1. KAgSe (P4/nmm, No. 129): r2SCAN + SOC (remark: The undoped crystal's own electrons and holes change the coefficient by 10 μV/K or more up to 10¹⁸ per cm³ at 900 K, and the second set's often at heavier doping and lower temperature too. Those values hang on the gap, and on giving electrons and holes the same relaxation time. r2SCAN usually makes a gap too narrow. HSE06 gives these bands a gap of 1.34 eV) undoped Seebeck coefficient with scattering by density of states (600 K) -750 μV/K, undoped Seebeck coefficient with scattering by density of states (900 K) -500 μV/K
2. Ba₂Pb (Pnma, No. 62): r2SCAN + SOC (remark: The undoped crystal's own electrons and holes change the coefficient by 10 μV/K or more up to 10¹⁸ per cm³ at 300 K, up to 10¹⁹ at 600 K and up to 10²⁰ at 900 K, and the second set's often at heavier doping and lower temperature too. Those values, of which some even have their sign reversed, hang on the gap, and on giving electrons and holes the same relaxation time. r2SCAN usually makes a gap too narrow) undoped Seebeck coefficient with scattering by density of states (300 K) -174 μV/K, undoped Seebeck coefficient with scattering by density of states (600 K) -129 μV/K, undoped Seebeck coefficient with scattering by density of states (900 K) -107 μV/K
3. LaMg₃Bi₃ (R3̄, No. 148): r2SCAN + SOC (remark: The undoped crystal's own electrons and holes change the coefficient by 10 μV/K or more up to 10¹⁸ per cm³ at 600 K and up to 10¹⁹ at 900 K, and the second set's often at heavier doping and lower temperature too. Those values hang on the gap, and on giving electrons and holes the same relaxation time. r2SCAN usually makes a gap too narrow. HSE06 gives these bands a gap of 0.48 eV) undoped Seebeck coefficient with scattering by density of states (300 K) 850 μV/K, undoped Seebeck coefficient with scattering by density of states (600 K) 445 μV/K, undoped Seebeck coefficient with scattering by density of states (900 K) 306 μV/K
4. K3Ag3As2 (R-3m): HSE06 + SOC undoped Seebeck coefficient with scattering by density of states (900 K) -807 μV/K